monoclinic CoIr₂Te₆ [No. 12] was studied in r2SCAN, where its g(E_F) equals 0.26 per eV per atom.
Within r2SCAN+rVV10, monoclinic Ca₂GaBiP [No. 11] is found to have a g(E_F) of 0.39 per eV per atom.
Within r2SCAN, filled skutterudite BaRu₄As₁₂ is found to have a g(E_F) of 0.25 per eV per atom.
cubic IrSn₂ [No. 225] was studied in r2SCAN, where its g(E_F) equals 0.40 per eV per atom.
monoclinic ScHf₃S₆ [No. 12] was studied in r2SCAN, where its g(E_F) equals 0.47 per eV per atom.
Within r2SCAN, tetragonal Ca₄AgIn₃ [No. 123] is found to have a g(E_F) of 0.48 per eV per atom.
rhombohedral Sc₄CoPt₂ [No. 166] was studied in r2SCAN, where its g(E_F) equals 0.43 per eV per atom.
monoclinic CrMnCo₄ [No. 12] was studied in r2SCAN, where its g(E_F) equals 0.59 per eV per atom.
tetragonal Y₄RhIn₃ [No. 123] was studied in r2SCAN, where its g(E_F) equals 0.49 per eV per atom.
Within r2SCAN, tetragonal Zr₂Rh₅InB₂ [No. 127] is found to have a g(E_F) of 0.41 per eV per atom.
VMo3Se8 [P-6m2] was studied in r2SCAN+rVV10, where its g(E_F) equals 0.046 per eV per atom.
Within r2SCAN, tetragonal V₄Mo₃Sn [No. 123] is found to have a g(E_F) of 0.52 per eV per atom.
orthorhombic FeNi₂ [No. 63] was studied in r2SCAN, where its g(E_F) equals 0.99 per eV per atom.
hexagonal Zn₅Ga [No. 189] was studied in r2SCAN, where its g(E_F) equals 0.23 per eV per atom.
Within r2SCAN+rVV10, SrCuMnTe3 [P21/m] is found to have a g(E_F) of 0.58 per eV per atom.
Within r2SCAN, orthorhombic TiCu₂Ga₃ [No. 65] is found to have a g(E_F) of 0.38 per eV per atom.